Crystal, Symmetry, Functional, Result
Ag7ZrF15, Cm, DFT (r2SCAN), unit cell volume 653.2 Å³; number of formula units Z 2; volume per atom 14.20 Å³
monoclinic Y6P5S, C2/m, DFT (r2SCAN), unit-cell volume (24 atoms) 543.1 Å³
tetragonal LaPtAs, I4_1md, r²SCAN+rVV10, cell volume V 269.6 Å³; number of atoms in the cell 12
cryolite-type trisodium hexafluorochromate, -, r²SCAN+U, cell volume V 242.8 Å³; number of formula units Z 2; volume per atom 12.14 Å³
orthorhombic Pd2PtCo5, Cmmm, EAM (force field), volume of the unit cell 201.5 Å³; number of atoms in the cell 16
trigonal silver aluminium diselenide (AgAlSe2), P3m1, r²SCAN+D3(BJ), unit-cell volume 83.97 Å³; number of atoms in the cell 4; volume per atom 20.99 Å³
orthorhombic GaCl2F, Immm, r²SCAN+rVV10, cell volume 151.6 Å³; number of atoms in the cell 8
tetragonal Ni5ZnSe, P4/mmm, DFT (r2SCAN), cell volume 84.07 Å³; number of formula units Z 1
rhombohedral BaAgZn2, R-3m, PET-OMat-S (machine-learned potential), unit cell volume (hexagonal axes) 315.3 Å³; number of formula units Z 3; volume per atom 26.28 Å³
monoclinic SnTi2O6, C2, DFT-PBE, unit cell volume (18 atoms) 356.8 Å³
hexagonal Nb9C8S2, P-6m2, DFT-PBE, unit cell volume (19 atoms) 248.9 Å³
CaGaN, P4/nmm, BLYP, cell volume V (Z = 2) 102.5 Å³
orthorhombic Ba2F5, Ibam, DFT (r2SCAN), unit cell volume 474.3 Å³; number of atoms in the cell 28
orthorhombic Rb2In4IClBr4, Cmmm, DFT (r2SCAN), unit cell volume 934.5 Å³; number of formula units Z 2; volume per atom 38.94 Å³
hexagonal InScAsI, P-6m2, DFT (LDA), unit cell volume 232.7 Å³; number of atoms in the cell 8; volume per atom 29.09 Å³
rhombohedral MgMnScO4, R3m, r²SCAN+U, volume of the unit cell (hexagonal axes) 237.5 Å³; number of atoms in the cell 21